C4H5LiO6 (P21); r2SCAN+rVV10 and r2SCAN; strongest infrared line 2837 cm-1; strongest infrared line's intensity 3056 km/mol; total infrared intensity 11376 km/mol; highest polar longitudinal frequency 3463 cm-1
BaSrSn intermetallic (Pnma, no. 62); r2SCAN; strongest infrared line 87 cm-1; strongest infrared line's intensity 147 km/mol; total infrared intensity 611 km/mol; highest polar longitudinal frequency 130 cm-1
thorium telluride (ThTe3) (P2_1/m, no. 11); r2SCAN+rVV10 and r2SCAN; strongest infrared line 120 cm-1; strongest infrared line's intensity 203 km/mol; total infrared intensity 385 km/mol; highest polar longitudinal frequency 190 cm-1
LiFe(PO4)(OH) (P-1, no. 2); r2SCAN+U and HSE06; strongest infrared line 1035 cm-1; strongest infrared line's intensity 1188 km/mol; total infrared intensity 8100 km/mol; highest polar longitudinal frequency 3498 cm-1
mercury zinc selenide (HgZnSe2) (I-42d, no. 122); r2SCAN+rVV10 and r2SCAN; strongest infrared line 193 cm-1; strongest infrared line's intensity 209 km/mol; total infrared intensity 773 km/mol; highest polar longitudinal frequency 237 cm-1
NbF4 (I4/mmm); r2SCAN+rVV10 and HSE06; strongest infrared line 489 cm-1; strongest infrared line's intensity 1306 km/mol; total infrared intensity 2324 km/mol; highest polar longitudinal frequency 767 cm-1
barium indium telluride (BaIn2Te4) (P4/nbm, no. 125); r2SCAN+rVV10 and r2SCAN; strongest infrared line 148 cm-1; strongest infrared line's intensity 431 km/mol; total infrared intensity 991 km/mol; highest polar longitudinal frequency 195 cm-1
Sr3Te2Se (P-3m1, no. 164); r2SCAN+rVV10 and r2SCAN; strongest infrared line 127 cm-1; strongest infrared line's intensity 662 km/mol; total infrared intensity 1027 km/mol; highest polar longitudinal frequency 181 cm-1
potassium scandium fluoride (KSc2F7) (Cmmm, no. 65); r2SCAN; strongest infrared line 478 cm-1; strongest infrared line's intensity 1006 km/mol; total infrared intensity 3951 km/mol; highest polar longitudinal frequency 651 cm-1
yttrium zinc phosphide (YZn3P3) (P6_3/mmc, no. 194); r2SCAN; strongest infrared line 253 cm-1; strongest infrared line's intensity 2392 km/mol; total infrared intensity 4259 km/mol; highest polar longitudinal frequency 372 cm-1
C4H7LiO2 (P2_1/c, no. 14); r2SCAN+rVV10 and r2SCAN; strongest infrared line 1592 cm-1; strongest infrared line's intensity 596 km/mol; total infrared intensity 2604 km/mol; highest polar longitudinal frequency 3095 cm-1
AgCdInS3 (Cm); r2SCAN+rVV10 and r2SCAN; strongest infrared line 225 cm-1; strongest infrared line's intensity 259 km/mol; total infrared intensity 1596 km/mol; highest polar longitudinal frequency 356 cm-1
scandium tungsten oxide (ScWO4) (Cmmm, no. 65); r2SCAN+U and HSE06; strongest infrared line 316 cm-1; strongest infrared line's intensity 2647 km/mol; total infrared intensity 9150 km/mol; highest polar longitudinal frequency 868 cm-1
Ba5(BO3)3Cl (C222_1, no. 20); r2SCAN; strongest infrared line 1180 cm-1; strongest infrared line's intensity 2979 km/mol; total infrared intensity 12234 km/mol; highest polar longitudinal frequency 1317 cm-1
Ca2V(PO4)(P2O7) (P2_1/c, no. 14); r2SCAN+U and HSE06; strongest infrared line 1056 cm-1; strongest infrared line's intensity 1383 km/mol; total infrared intensity 13218 km/mol; highest polar longitudinal frequency 1245 cm-1
lithium vanadium oxide (LiVO2) (C2/m, no. 12); r2SCAN+U and HSE06; strongest infrared line 428 cm-1; strongest infrared line's intensity 1160 km/mol; total infrared intensity 2979 km/mol; highest polar longitudinal frequency 718 cm-1
Ba3Hf2ZrO9 (P-3m1); r2SCAN; strongest infrared line 192 cm-1; strongest infrared line's intensity 6501 km/mol; total infrared intensity 18567 km/mol; highest polar longitudinal frequency 791 cm-1
LaPN2 (C2/c); r2SCAN; strongest infrared line 970 cm-1; strongest infrared line's intensity 2275 km/mol; total infrared intensity 4602 km/mol; highest polar longitudinal frequency 1089 cm-1
barium copper fluoride (Ba2CuF6) (Cmce, no. 64); r2SCAN and HSE06; strongest infrared line 212 cm-1; strongest infrared line's intensity 323 km/mol; total infrared intensity 1918 km/mol; highest polar longitudinal frequency 555 cm-1
cubic CdF2; r2SCAN; strongest infrared line 224 cm-1; strongest infrared line's intensity 615 km/mol; total infrared intensity 615 km/mol; highest polar longitudinal frequency 388 cm-1 [experiment: zone-centre LO phonon = 380 cm⁻¹ (fluorite, 298 K)]
calcium silver oxide (CaAg2O4) (I4_1/a, no. 88); r2SCAN; strongest infrared line 598 cm-1; strongest infrared line's intensity 1038 km/mol; total infrared intensity 3220 km/mol; highest polar longitudinal frequency 651 cm-1
bismuth manganese gallium oxide (Bi2MnGaO6) (P1, no. 1); r2SCAN+U and HSE06; strongest infrared line 307 cm-1; strongest infrared line's intensity 1418 km/mol; total infrared intensity 10076 km/mol; highest polar longitudinal frequency 682 cm-1
YCrS3 (Pnma); r2SCAN and HSE06; strongest infrared line 256 cm-1; strongest infrared line's intensity 407 km/mol; total infrared intensity 2665 km/mol; highest polar longitudinal frequency 380 cm-1
wadsleyite (Mg2SiO4) (Imma, no. 74); r2SCAN; strongest infrared line 910 cm-1; strongest infrared line's intensity 735 km/mol; total infrared intensity 4686 km/mol; highest polar longitudinal frequency 1042 cm-1
calcium hafnium titanium oxide (Ca2HfTiO6) (P2_1/c, no. 14); r2SCAN; strongest infrared line 179 cm-1; strongest infrared line's intensity 1474 km/mol; total infrared intensity 14652 km/mol; highest polar longitudinal frequency 744 cm-1
barium calcium iridium oxide (Ba3CaIrO6) (R-3c, no. 167); PBEsol+U; strongest infrared line 492 cm-1; strongest infrared line's intensity 1561 km/mol; total infrared intensity 7607 km/mol; highest polar longitudinal frequency 564 cm-1
C5H11KO8S (P2_1, no. 4); r2SCAN+rVV10 and r2SCAN; strongest infrared line 3387 cm-1; strongest infrared line's intensity 1621 km/mol; total infrared intensity 11666 km/mol; highest polar longitudinal frequency 3630 cm-1
SrAg2SnSeS3 (P1); r2SCAN+rVV10 and r2SCAN; strongest infrared line 352 cm-1; strongest infrared line's intensity 295 km/mol; total infrared intensity 1896 km/mol; highest polar longitudinal frequency 370 cm-1
magnesium mercury telluride (MgHg3Te4) (I-42m, no. 121); r2SCAN+rVV10 and r2SCAN; strongest infrared line 246 cm-1; strongest infrared line's intensity 399 km/mol; total infrared intensity 1408 km/mol; highest polar longitudinal frequency 259 cm-1
bismuth chromium oxide (Bi2CrO6) (Aea2, no. 41); r2SCAN; strongest infrared line 439 cm-1; strongest infrared line's intensity 1223 km/mol; total infrared intensity 10754 km/mol; highest polar longitudinal frequency 993 cm-1
beta-PtO2 (Pnnm, no. 58); r2SCAN; strongest infrared line 676 cm-1; strongest infrared line's intensity 341 km/mol; total infrared intensity 950 km/mol; highest polar longitudinal frequency 731 cm-1
barium copper oxide (BaCu2O3) (Cmmm, no. 65); PBEsol+U; strongest infrared line 451 cm-1; strongest infrared line's intensity 1241 km/mol; total infrared intensity 3339 km/mol; highest polar longitudinal frequency 647 cm-1